Simulation summary

* rhombohedral In1 Ir8 La3 (R3m): r²SCAN energy above the convex hull 53 meV/atom, atomisation energy per atom 6.50 eV/atom, DOS at the Fermi level 1.17 per eV per atom, band-structure Sommerfeld coefficient γ_band 33.0 mJ/(mol K²), ρ 15.36 g/cm^3, E_form (SOC) -0.576 eV/atom
* tetragonal Ag1 Mg1 Zr2 (P4mm): r²SCAN energy above the convex hull 8 meV/atom, atomisation energy per atom 4.09 eV/atom, DOS at the Fermi level 0.54 per eV per atom, band-structure Sommerfeld coefficient γ_band 5.08 mJ/(mol K²), ρ 6.15 g/cm^3
* orthorhombic Ba1 O3 Zn2 (Immm): r²SCAN heat capacity Cv at 50 K 28.8 J/(mol K), heat capacity Cv at 100 K 69.0 J/(mol K), heat capacity Cv at 200 K 111.6 J/(mol K), heat capacity Cv at 298 K 129.0 J/(mol K), heat capacity Cv at 600 K 144.0 J/(mol K), heat capacity Cv at 1000 K 147.6 J/(mol K)
* tetragonal Bi2 Cu2 O4 Pu1 S2 (I4/mmm): r²SCAN energy above the convex hull 12 meV/atom, atomisation energy per atom 4.51 eV/atom, DOS at the Fermi level 0.40 per eV per atom, band-structure Sommerfeld coefficient γ_band 10.3 mJ/(mol K²), ρ 8.97 g/cm^3, E_form (SOC) -1.448 eV/atom
* gamma-TiAl (P4/mmm): PBEsol+DMFT at 600 K with a fixed double counting magnetic-ion share of the DMFT DOS at the gap edge where that share is smaller (0 if gapless or if a wide band sets the gap) 0.00 %, electronic heat capacity coefficient by DMFT 5.98 mJ/(mol K²)
* LaFeGe3 (I4mm): r²SCAN energy above the convex hull 32 meV/atom, atomisation energy per atom 4.49 eV/atom, DOS at the Fermi level 0.32 per eV per atom, band-structure Sommerfeld coefficient γ_band 3.80 mJ/(mol K²), ρ 7.13 g/cm^3
* cubic BaSnO3: r2SCAN, harmonic first phonon band gap edge ratio from r2SCAN (upper/lower, 1 when there is no gap) 1.12, zero-point vibrational energy (ZPVE) from the r2SCAN meta-GGA 54.2 meV/atom, S_vib(298 K, r2SCAN) 120.0 J/(mol K), r2SCAN octahedral tilt mode frequency (negative if imaginary) 77 cm^-1
* tetragonal Co1 Fe1 Ga2 Mn2 Mo2 (P-4m2): PBEsol+DMFT electronic specific heat coefficient Cel/T 23.560 mJ/(mol K²)
* InAlSnO5 (P2/m): PET-MAD, harmonic, at constant volume, on a structure that the potential relaxed and DFT didn't constant-volume heat capacity CV at 298 K (MLIP, harmonic approximation) 144.8 J/(mol K)
* monoclinic Mn2 S3 (C2/m): r²SCAN energy above the convex hull 20 meV/atom, atomisation energy per atom 3.96 eV/atom, DOS at the Fermi level 0.26 per eV per atom, band-structure Sommerfeld coefficient γ_band 3.10 mJ/(mol K²), ρ 3.68 g/cm^3
* tetragonal Pt1 Rh2 W1 (I4/mmm): r²SCAN energy above the convex hull 44 meV/atom, atomisation energy per atom 6.38 eV/atom, DOS at the Fermi level 0.75 per eV per atom, band-structure Sommerfeld coefficient γ_band 7.04 mJ/(mol K²), ρ 16.77 g/cm^3, E_form (SOC) -0.240 eV/atom
* CuGeO3 (C2/m): r2SCAN+rVV10 heat capacity Cv at 50 K 14.0 J/(mol K), heat capacity Cv at 100 K 37.5 J/(mol K), heat capacity Cv at 200 K 71.0 J/(mol K), heat capacity Cv at 298 K 91.0 J/(mol K), heat capacity Cv at 600 K 113.5 J/(mol K), heat capacity Cv at 1000 K 120.5 J/(mol K)
* tetragonal Co1 In1 Ni2 (I-4m2): PBEsol+DMFT electronic specific heat coefficient Cel/T 76.36 mJ/(mol K²)
* cubic Cr4 In1 Ni1 Se8 (F-43m): r²SCAN S_vib(50 K) 43 J/(mol K), S_vib(100 K) 148 J/(mol K), S_vib(200 K) 330 J/(mol K), S_vib(298 K) 456 J/(mol K), S_vib(600 K) 693 J/(mol K), S_vib(1000 K) 869 J/(mol K)
* Zr2FeRu (Fm-3m): r²SCAN energy above the convex hull 74 meV/atom, atomisation energy per atom 5.95 eV/atom, DOS at the Fermi level 0.41 per eV per atom, band-structure Sommerfeld coefficient γ_band 3.88 mJ/(mol K²), ρ 8.37 g/cm^3
* monoclinic O4 P1 Sb1 (P21/m): PBEsol, harmonic, at constant volume vibrational heat capacity at 298 K from PBEsol harmonic phonon calculations 103.2 J/(mol K)